When tetragonal Sr$_2$CuO$_2$I$_2$ in I4/mmm is calculated with r2SCAN+U+rVV10, the energy above hull (E$_{hull}$) is 0.0 meV per atom, the density ρ is 5.43 g/cm³ and the formation energy with SOC is -2.014 eV/atom.